Calculated properties

| Compound | Symmetry | Case | Method | Remark | Result |
|---|---|---|---|---|---|
| hafnium oxide | Pca2₁ | Mg_Hf-Si_Hf complex | DFT-r2SCAN | - | binding energy ((Mg_Hf–Si_Hf)²⁻ formed from Mg_Hf²⁻ + Si_Hf⁰, positive if bound) 0.35 eV; binding energy ((Mg_Hf–Si_Hf)³⁻ formed from Mg_Hf²⁻ + Si_Hf⁻, positive if bound) 0.17 eV |
| HZO | Pc | Sr_Hf-W_Hf complex, alloy with ordered site occupancy | PBE0 | some electrons of Sr_Hf–W_Hf(-5) may be the host's own; Sr_Hf–W_Hf(-5) may not be converged; some electrons of W_Hf(-3) may be the host's own | binding energy ((Sr_Hf–W_Hf)⁵⁻ formed from Sr_Hf²⁻ + W_Hf³⁻, positive if bound) -0.47 eV |
| wurtzite gallium nitride | P6₃mc | Si_Ga-Fᵢ complex | DFT-HSE06 | F_i can rearrange into a lower defect | binding energy (EF at midgap, positive if bound) 0.48 eV; binding energy (EF at the CBM, positive if bound) 0.48 eV; binding energy (neutral defects, positive if bound) 3.01 eV |
| bixbyite indium oxide | - | Sn_In-Hᵢ complex | DFT-r2SCAN | - | binding energy ((Sn_In–Hᵢ)²⁺ formed from Sn_In⁺ + Hᵢ⁺, positive if bound) -0.32 eV |
| 4H-silicon carbide | P6₃mc | F_C-Si_C complex | DFT-HSE06 | - | binding energy (EF at the VBM, positive if bound) -0.06 eV; binding energy (EF at midgap, positive if bound) 1.42 eV; binding energy (EF at the CBM, positive if bound) 1.51 eV; binding energy (neutral defects, positive if bound) 1.51 eV |
| sapphire (alumina) | - | C_O-C_O complex | DFT-HSE06 | C_O–C_O(+6) may not be converged; a level of C_O–C_O may be missing | binding energy ((C_O–C_O)⁶⁺ formed from C_O³⁺ + C_O³⁺, positive if bound) 0.20 eV |
| beta-Si3N4 | P63/m | Ge on Si's site next to Hf on Si's site | DFT-HSE06 | some electrons of Hf_Si(-2) may be the host's own | binding energy (EF at the CBM, positive if bound) -1.10 eV |
| beta-Ga2O3 | C2/m | Cl on O's site next to Ge on Ga's site | DFT-r2SCAN | - | binding energy ((Cl_O–Ge_Ga)²⁺ formed from Cl_O⁺ + Ge_Ga⁺, positive if bound) -0.84 eV |
| monoclinic ZrO2 | P21/c | Nb on Zr's site next to Sr on Zr's site | PBE0 | the host may rearrange around Nb_Zr–Sr_Zr(+1); the host may rearrange around Sr_Zr(0) | binding energy ((Nb_Zr–Sr_Zr)⁺ formed from Nb_Zr⁺ + Sr_Zr⁰, positive if bound) 0.16 eV |
| sinoite (disilicon dinitride oxide) | - | C_N-Va_N complex | PBE0 | C_N–v_N can rearrange into a lower defect; v_N(+3) can rearrange into a lower defect; v_N can rearrange into a lower defect | binding energy ((C_N–Va_N)³⁺ formed from C_N⁰ + Va_N³⁺, positive if bound) 0.24 eV |
| hexagonal La2O3 | P-3m1 | Si on La's site next to Zr on La's site | DFT-HSE06 | the host may rearrange around Si_La–Zr_La(+3) | binding energy ((Si_La–Zr_La)³⁺ formed from Si_La⁺ + Zr_La⁺ + h⁺, positive if bound) 0.47 eV |
| alpha-quartz silica | P3₂21 | N_O-Naᵢ complex | DFT-HSE06 | - | binding energy ((N_O–Naᵢ)⁺ formed from N_O⁰ + Naᵢ⁺, positive if bound) 0.19 eV; binding energy ((N_O–Naᵢ)⁰ formed from N_O⁻ + Naᵢ⁺, positive if bound) 1.38 eV |
| carbon | Fd3̄m | Mg_C-Sn_C complex | DFT-r2SCAN | - | binding energy ((Mg_C–Sn_C)⁺ formed from Mg_C⁺ + Sn_C⁰, positive if bound) 4.90 eV; binding energy ((Mg_C–Sn_C)⁰ formed from Mg_C⁰ + Sn_C⁰, positive if bound) 5.28 eV; binding energy ((Mg_C–Sn_C)⁻ formed from Mg_C⁻ + Sn_C⁰, positive if bound) 2.87 eV; binding energy ((Mg_C–Sn_C)²⁻ formed from Mg_C²⁻ + Sn_C⁰, positive if bound) 0.72 eV |
| wurtzite aluminum nitride | - | Hf_Al-Va_N complex | DFT-HSE06 | - | binding energy (EF at the VBM, positive if bound) -1.65 eV; binding energy (EF at midgap, positive if bound) -0.36 eV; binding energy (EF at the CBM, positive if bound) 3.52 eV; binding energy (neutral defects, positive if bound) 2.65 eV |
| IGZO | P2/m | Ga_Zn-Va_In complex, alloy with ordered site occupancy | DFT-HSE06 | Ga_Zn–v_In(+2) can rearrange into a lower defect; the host may rearrange around Ga_Zn–v_In(+2); a lower state of Ga_Zn–v_In(+2) may be missing; Ga_Zn–v_In can rearrange into a lower defect; the host may rearrange around v_In(0) | binding energy (EF at the VBM, positive if bound) 0.57 eV |
| cubic Y2O3 | Ia-3 | Ca on Y's site next to a vacancy of Y | DFT-HSE06 | the host may rearrange around Ca_Y–v_Y(0); the host may rearrange around v_Y(+1) | binding energy ((Ca_Y–Va_Y)⁰ formed from Ca_Y⁻ + Va_Y⁺, positive if bound) 0.58 eV |